We ran DFT (r2SCAN) on Nb₃Se₄ (space group #12) and found that its single-crystal elastic constant C46 is 13.1 GPa.